First-principles data

Sn2La8Si (C2/m) / r²SCAN / volume 32.2 Å³ per atom
ordered Mg0.5Zn0.5Se0.25Te0.75 (P-4m2) / PBEsol+D3(BJ) / volume 27.9 Å³ per atom
amorphous Al68P14Si11B7 oxide / r²SCAN (remark: a learned potential made the glass) / static dielectric constant 6.273
Ga4CuRhSc2 (Amm2) / r²SCAN / resistivity rise at 300 K 0.36 % per K / resistivity at 77 K 4.7 μΩ cm / resistivity of 8nm wire along best of three axes at 300 K 31 μΩ cm / current weighted mean free path at 300 K 6.3 nm / Drude lifetime at 300 K 11 fs / electronic thermal conductivity by Wiedemann Franz at 300 K 25 W/(m K)
HfIrZn (Cmcm) / r²SCAN / resistivity times mean free path along worst axis 25.9 ×10⁻¹⁶ Ω m²
sanguite (potassium copper trichloride) (P21/c) / r2SCAN+U / mean Bader charge (K) 0.87 e / mean Bader charge (Cu) 1.02 e / mean Bader charge (Cl) -0.63 e
InBaNa2F8 (P2/m) / r2SCAN shifted to the HSE06 gap / onset of direct absorption at 1 per μm 4.39 eV / calculated onset above band gap 1.74 eV / onset of direct absorption at 10 per μm 4.69 eV / direct absorption at 589 nm 0.00 per μm / efficiency of an ideal solar cell 0.5 μm thick by direct absorption 2.9 %
C15 Fe2Sc / r²SCAN / shear modulus 65 GPa / Young's modulus 165 GPa
Ru6WV5 (P2/m) / r²SCAN / resistivity times mean free path along worst axis 20.2 ×10⁻¹⁶ Ω m²
M-type gadolinium tantalate / r²SCAN / shear modulus 73.3 GPa / Young's modulus 190 GPa / Poisson ratio 0.30 / density 8.81 g/cm³ / hydrostatic bulk modulus 156 GPa / universal anisotropy index 0.28
VMn4FeC2 (P-1) / r²SCAN / largest atomic moment 3.10 μB / magnetisation 0.21 T / size of the spin polarisation at Fermi level 15 %
Ag2GeF7 (C2/c) / r2SCAN with spin–orbit coupling / orbital moments (spins along [1 0 −0.78], Ag) 0.030 μB / orbital moments (spins along b, Ag) 0.094 μB
AgPt4La2P3 (P-4m2) / r²SCAN / states at Fermi level with spin-orbit coupling 0.43 per eV per atom
Ga2In5Sr (Immm) / r²SCAN / absorption of a small sphere in water (400 to 700 nm) 7.5 μm²/μm³ / absorption of a small sphere in water (700 to 1350 nm) 2.7 μm²/μm³
YLa3O6 (R-3) / r²SCAN / mean linear thermal expansion (1000 K) 8.6 ppm/K / mean linear thermal expansion (1300 K) 8.6 ppm/K
kesterite-type copper zinc germanium sulfide, Cu 2p3/2 photoelectron line / HSE06 / binding energy from the valence band top 929.50 eV
ordered In0.5Al0.5N (Pna21) / r²SCAN (remark: signs depend on the cell's orientation) / ions' part of the Pockels coefficient (r33) 1.49 pm/V / ions' part of the Pockels coefficient (r13) -0.84 pm/V / ions' part of the Pockels coefficient (r51) -0.48 pm/V / ions' part of the Pockels coefficient (r23) -0.86 pm/V / ions' part of the Pockels coefficient (r42) -0.50 pm/V
BiLuO3 (C2/c), H_i / DD-RSH-CAM / transition level above valence band (+1/-1) 4.06 eV / transition level below conduction band (+1/-1) 0.84 eV
Sr2V3O8 (C2/m), (31-1) surface, ending in O over O and V / r2SCAN+U / outer atoms move out from slab middle (O) 0.06 Å
Sn2In3PdCa3 (P-62m) / r²SCAN / field gradient Vzz (Ca) -0.72 ×10²¹ V/m² / field gradient's asymmetry (Ca) 0.56 / quadrupole coupling size (Ca) 0.711 MHz / highest NQR line (Ca) 0.147 MHz / field gradient Vzz (Pd) 2.26 ×10²¹ V/m² / field gradient's asymmetry (Pd) 0.00
ordered Ba2AuAs0.5P0.5 (P2/m), positive charge carriers (holes) / r2SCAN with spin–orbit coupling (remark: The undoped crystal's own electrons and holes change the coefficient by 10 μV/K or more up to 10¹⁹ per cm³ at 600 K and up to 10²⁰ at 900 K, and the second set's often at heavier doping and lower temperature too. Those values, of which some even have their sign reversed, hang on the gap, and on giving electrons and holes the same relaxation time. r2SCAN usually makes a gap too narrow. HSE06 gives these bands a gap of 0.93 eV) / Seebeck coefficient at 900 K (doping 1e+18 per cm³) -395 μV/K / Seebeck coefficient at 900 K (doping 1e+19 per cm³) -318 μV/K / Seebeck coefficient at 900 K (doping 1e+20 per cm³) 381 μV/K / Seebeck coefficient at 900 K (doping 1e+21 per cm³) 280 μV/K
RbMg4Sb2As (P4/mmm) / r2SCAN+rVV10 shifted to the HSE06 gap / calculated onset above band gap 0.12 eV / onset of direct absorption at 10 per μm 2.76 eV / direct absorption at 589 nm 1.7 per μm / efficiency of an ideal solar cell 0.5 μm thick by direct absorption 25.8 %
K2SnCl4·H2O (Pnma) / r²SCAN / elastic constant (C11) 34.1 GPa / elastic constant (C12) 10.9 GPa / elastic constant (C13) 4.1 GPa / elastic constant (C22) 31.3 GPa / elastic constant (C23) 11.3 GPa / elastic constant (C33) 15.8 GPa
NiRuMo2 (Pmmm) / LDA / density of states within about 0.2 eV of the Fermi level 0.947 states/eV per atom / mean Fermi velocity 3.535 10⁵ m/s
Ag2Mo2O7 (P-1), Ag and Mo on each other's sites, charge: 0 / r²SCAN (remark: ends as another defect, in which an exchanged atom lies far from the site that it was given) / energy to exchange two nearby atoms 3.95 eV
ordered CoZnSn0.5Si0.25Ge0.25 (Imm2) / MS-B86bl / density of states within about 0.4 eV of the Fermi level 0.563 states/eV per atom
NbRb2SeCl5 (I4mm), at 4 GPa / r²SCAN / calculated band gap 1.57 eV
Ga2Os (Fddd) / r²SCAN / nearest neighbours (Os–Ga) 2.57 Å
Ta3YN6 (R3) / r²SCAN / calculated band gap 2.11 eV
Ca2PuHfN4 (P2/m) / r²SCAN / magnetisation 0.42 T
nickel carbide (01-12) surface (R-3c), no spin / PBEsol / surface energy 2.13 J/m²
SnPt2Sr2 (Immm) / r²SCAN / unscreened plasma energy of free electrons 4.09 eV / least unscreened plasma energy over polarisations 1.39 eV / lowest plasmon 11.28 eV / plasmonic quality −ε1/ε2 at 633 nm 0.15 / sunlight absorbed by an opaque piece 45 % / daylight through a 10 nm film 41 %